First-principles data

| compound | space group | method | result |
|---|---|---|---|
| tetragonal NaRu2P2 | I4/mmm | r2SCAN meta-GGA | principal EFG component V_zz at the Na site -0.79 ×10²¹ V/m²; asymmetry parameter of the electric field gradient at Na 0.00; magnitude of the Na quadrupole coupling constant 1.98 MHz; highest pure quadrupole resonance frequency of sodium 0.992 MHz; principal EFG component V_zz at the Ru site 4.33 ×10²¹ V/m²; asymmetry parameter of the electric field gradient at Ru 0.00 |
| tetragonal LaMnPdSi2 | I-4m2 | r2SCAN meta-GGA | principal EFG component V_zz at the Si site -2.38 ×10²¹ V/m²; asymmetry parameter of the electric field gradient at Si 0.91 |
| orthorhombic Sr2Pt2Sn | Immm | r2SCAN meta-GGA | principal EFG component V_zz at the Sr site -6.20 ×10²¹ V/m²; asymmetry parameter of the electric field gradient at Sr 0.64; magnitude of the Sr quadrupole coupling constant 45.8 MHz; highest pure quadrupole resonance frequency of strontium 7.36 MHz; principal EFG component V_zz at the Sn site 3.86 ×10²¹ V/m² |
| orthorhombic SrEuZnTe3 | Cmcm | r²SCAN+rVV10 | principal EFG component V_zz at the Sr site -3.22 ×10²¹ V/m²; asymmetry parameter of the electric field gradient at Sr 0.42; magnitude of the Sr quadrupole coupling constant 23.7 MHz; highest pure quadrupole resonance frequency of strontium 3.90 MHz; principal EFG component V_zz at the Eu site -2.33 ×10²¹ V/m²; asymmetry parameter of the electric field gradient at Eu 0.68 |
| monoclinic WRhIr | P2_1/m | r2SCAN meta-GGA | principal EFG component V_zz at the W site -6.78 ×10²¹ V/m²; principal EFG component V_zz at the Rh site -1.99 ×10²¹ V/m²; asymmetry parameter of the electric field gradient at Rh 0.02 |
| monoclinic In2Hf3S6 | C2/m | r2SCAN meta-GGA | principal EFG component V_zz at the In site -21.2 ×10²¹ V/m²; asymmetry parameter of the electric field gradient at In 0.20; magnitude of the In quadrupole coupling constant 396 MHz; highest pure quadrupole resonance frequency of indium 65.7 MHz |
| orthorhombic MnIr3 | Cmmm | r2SCAN meta-GGA | principal EFG component V_zz at the Mn site 1.67 ×10²¹ V/m²; asymmetry parameter of the electric field gradient at Mn 0.03; magnitude of the Mn quadrupole coupling constant 13.3 MHz; highest pure quadrupole resonance frequency of manganese 4.00 MHz |
| monoclinic Na2UGeSe4 | P2/m | r²SCAN+rVV10 | principal EFG component V_zz at the Ge site 1.56 ×10²¹ V/m²; asymmetry parameter of the electric field gradient at Ge 0.59; magnitude of the Ge quadrupole coupling constant 7.39 MHz; highest pure quadrupole resonance frequency of germanium 1.20 MHz |
| cubic Na6VF8 | Fm-3m | r²SCAN+U | principal EFG component V_zz at the Na site 0.41 ×10²¹ V/m²; asymmetry parameter of the electric field gradient at Na 0.50; magnitude of the Na quadrupole coupling constant 1.04 MHz; highest pure quadrupole resonance frequency of sodium 0.539 MHz; principal EFG component V_zz at the V site 0.00 ×10²¹ V/m² |
| ZrTi5Ru4 | P4/mmm | r2SCAN meta-GGA | principal EFG component V_zz at the Zr site -1.85 ×10²¹ V/m²; asymmetry parameter of the electric field gradient at Zr 0.00; magnitude of the Zr quadrupole coupling constant 7.87 MHz; highest pure quadrupole resonance frequency of zirconium 2.36 MHz |
| cubic ZnTa4Te4Se4 | F-43m | r²SCAN+rVV10 | principal EFG component V_zz at the Zn site 0.00 ×10²¹ V/m²; principal EFG component V_zz at the Ta site 1.56 ×10²¹ V/m²; asymmetry parameter of the electric field gradient at Ta 0.00; magnitude of the Ta quadrupole coupling constant 119 MHz; highest pure quadrupole resonance frequency of tantalum 25.6 MHz; principal EFG component V_zz at the Te site 5.06 ×10²¹ V/m² |
| monoclinic K3ScPu2S6 | C2/m | r²SCAN+rVV10 | principal EFG component V_zz at the Sc site 0.32 ×10²¹ V/m²; asymmetry parameter of the electric field gradient at Sc 0.18; magnitude of the Sc quadrupole coupling constant 1.70 MHz; highest pure quadrupole resonance frequency of scandium 0.362 MHz |
| triclinic Sr6MgW4O18 | P1 | r²SCAN+U | principal EFG component V_zz at the Mg site 1.42 ×10²¹ V/m²; asymmetry parameter of the electric field gradient at Mg 0.53; magnitude of the Mg quadrupole coupling constant 6.83 MHz; highest pure quadrupole resonance frequency of magnesium 1.95 MHz |
| monoclinic Rb2SrPbCl6 | P2_1/c | r²SCAN+rVV10 | principal EFG component V_zz at the Rb site -1.87 ×10²¹ V/m²; asymmetry parameter of the electric field gradient at Rb 0.46; magnitude of the Rb quadrupole coupling constant 6.04 MHz; highest pure quadrupole resonance frequency of rubidium 3.13 MHz; principal EFG component V_zz at the Sr site 0.72 ×10²¹ V/m²; asymmetry parameter of the electric field gradient at Sr 0.75 |
| cubic SrPd3B | Pm-3m | r2SCAN meta-GGA | principal EFG component V_zz at the Sr site 0.00 ×10²¹ V/m²; principal EFG component V_zz at the Pd site -6.02 ×10²¹ V/m²; asymmetry parameter of the electric field gradient at Pd 0.00; magnitude of the Pd quadrupole coupling constant 96.1 MHz; highest pure quadrupole resonance frequency of palladium 28.8 MHz; principal EFG component V_zz at the B site 0.00 ×10²¹ V/m² |
| MnFeTe2 | P-4m2 | r²SCAN+rVV10 | principal EFG component V_zz at the Te site -7.08 ×10²¹ V/m²; asymmetry parameter of the electric field gradient at Te 0.85 |